Simulation summary

r2SCAN gives HgSnN2 [I-42d] a mass density of 8.900 g/cm3, a mean nearest-neighbour distance of 2.135 Å, a lattice constant a of 5.152 Å, a unit-cell parameter c of 9.764 Å and a mean distance d_avg of the 4 nearest atoms from the Hg site of 2.332 Å.

r2SCAN gives Au4 Cu2 In1 Zn1 [#166] a mass density of 14.2 g/cm3.